Computed values

With PET-OMat-S (machine-learned potential), we obtain for Hf2ZrGa (Pmm2, orthorhombic) a cell volume (4 atoms) of 83.22 Å³.
With r2SCAN+rVV10, we obtain for CsNbO2F2 (P4/mmm, tetragonal) a unit cell volume (Z = 1) of 100.4 Å³ and a volume per atom of 16.74 Å³.
With OFR2, we obtain for Pt7Cu (Fm-3m, cubic) a unit cell volume of 470.5 Å³ and a number of formula units Z of 4.
With r2SCAN+rVV10, we obtain for LaBiZnO4 (P212121) a unit cell volume (Z = 4) of 426.2 Å³.
Calculations on Ag2Mn2GeS6 (C2/m, monoclinic) with DFT-r2SCAN yield a conventional cell volume of 429.4 Å³ and a number of formula units Z of 2.
Calculations on Ti9Zn3CN2 (P-3m1) with DFT-PBEsol yield a cell volume (15 atoms) of 203.5 Å³.
With r2SCAN+rVV10, we obtain for InGaSi2Te6 (R3, rhombohedral) a cell volume (hexagonal axes, 30 atoms) of 903.6 Å³.
With DFT-PBEsol, we obtain for Cm3CdO4 (Pm-3m, cubic) (remark: not the ground state) a unit-cell volume of 118.7 Å³ and a number of atoms in the cell of 8.